Simulation summary

Ba2CaPt2 (space group Immm, no. 71); r²SCAN; energy above hull 101 meV/atom; cohesive energy 4.24 eV/atom; states at Fermi level 0.49 per eV per atom; unenhanced Sommerfeld coefficient 5.75 mJ/(mol K²); density 7.56 g/cm³; formation energy with spin-orbit coupling -0.688 eV/atom
BiF4 (space group I4_1/amd, no. 141); r²SCAN; energy above hull 64 meV/atom; cohesive energy 3.31 eV/atom; states at Fermi level 0.12 per eV per atom; unenhanced Sommerfeld coefficient 1.35 mJ/(mol K²); density 6.64 g/cm³; formation energy with spin-orbit coupling -2.028 eV/atom
Y8S11 (space group Cmcm, no. 63); r²SCAN; energy above hull 4 meV/atom; cohesive energy 5.83 eV/atom; states at Fermi level 0.15 per eV per atom; unenhanced Sommerfeld coefficient 6.5 mJ/(mol K²); density 4.06 g/cm³
Sc5InGa6 (space group Immm); r²SCAN; energy above hull 110 meV/atom; cohesive energy 3.84 eV/atom; states at Fermi level 0.42 per eV per atom; unenhanced Sommerfeld coefficient 11.9 mJ/(mol K²); density 5.55 g/cm³
SrPd2In4 (space group Pnma); r²SCAN; energy above hull 28 meV/atom; cohesive energy 3.39 eV/atom; states at Fermi level 0.39 per eV per atom; unenhanced Sommerfeld coefficient 6.37 mJ/(mol K²); density 8.01 g/cm³
La3RhPt2In3 (space group P-62m, no. 189); r²SCAN; energy above hull 0.0 meV/atom; cohesive energy 5.00 eV/atom; states at Fermi level 0.72 per eV per atom; unenhanced Sommerfeld coefficient 15.21 mJ/(mol K²); density 9.71 g/cm³; formation energy with spin-orbit coupling -1.010 eV/atom
Sc6SnTe5 (space group C2/m, no. 12); r2SCAN+rVV10; energy above hull 52 meV/atom; cohesive energy 4.67 eV/atom; states at Fermi level 0.58 per eV per atom; unenhanced Sommerfeld coefficient 16.4 mJ/(mol K²); density 5.63 g/cm³; formation energy with spin-orbit coupling -1.225 eV/atom
Ba2YSnO6 (space group Fm-3m); r²SCAN; energy above hull 59 meV/atom; cohesive energy 5.60 eV/atom; states at Fermi level 0.52 per eV per atom; unenhanced Sommerfeld coefficient 12.2 mJ/(mol K²); density 6.16 g/cm³; formation energy with spin-orbit coupling -2.751 eV/atom
Tb2BiO2 (space group I4/mmm); r²SCAN (remark: 4f levels left out); energy above hull 0.0 meV/atom; states at Fermi level 0.12 per eV per atom; unenhanced Sommerfeld coefficient 1.40 mJ/(mol K²); density 9.12 g/cm³; formation energy with spin-orbit coupling -2.958 eV/atom
Mg2RhBi2 (space group I4_1/amd, no. 141); r2SCAN+rVV10; energy above hull 136 meV/atom; cohesive energy 3.10 eV/atom; states at Fermi level 0.39 per eV per atom; unenhanced Sommerfeld coefficient 4.55 mJ/(mol K²); density 7.81 g/cm³; formation energy with spin-orbit coupling -0.168 eV/atom
Rb6Au2S (space group Pnnm, no. 58); r²SCAN; energy above hull 75 meV/atom; cohesive energy 2.07 eV/atom; states at Fermi level 0.28 per eV per atom; unenhanced Sommerfeld coefficient 5.94 mJ/(mol K²); density 3.09 g/cm³; formation energy with spin-orbit coupling -0.456 eV/atom
ScRuRhSi2 (space group I-4m2, no. 119); r²SCAN; energy above hull 0.0 meV/atom; cohesive energy 6.01 eV/atom; states at Fermi level 0.33 per eV per atom; unenhanced Sommerfeld coefficient 3.90 mJ/(mol K²); density 6.53 g/cm³
Eu2AgGa7 (space group P-4m2, no. 115); r²SCAN; energy above hull 0.0 meV/atom; cohesive energy 3.20 eV/atom; states at Fermi level 0.33 per eV per atom; unenhanced Sommerfeld coefficient 7.8 mJ/(mol K²); density 7.41 g/cm³
YbCuAl2 (space group R-3m, no. 166); r²SCAN; energy above hull 8 meV/atom; cohesive energy 3.70 eV/atom; states at Fermi level 0.67 per eV per atom; unenhanced Sommerfeld coefficient 6.36 mJ/(mol K²); density 6.81 g/cm³; formation energy with spin-orbit coupling -0.442 eV/atom
EuIrGeH (space group P4/nmm); r²SCAN; energy above hull 0.0 meV/atom; cohesive energy 4.65 eV/atom; states at Fermi level 0.67 per eV per atom; unenhanced Sommerfeld coefficient 6.28 mJ/(mol K²); density 10.4 g/cm³; formation energy with spin-orbit coupling -0.765 eV/atom
LaScCu2 (space group P4/mmm, no. 123); r²SCAN; energy above hull 42 meV/atom; cohesive energy 4.11 eV/atom; states at Fermi level 0.75 per eV per atom; unenhanced Sommerfeld coefficient 7.08 mJ/(mol K²); density 6.41 g/cm³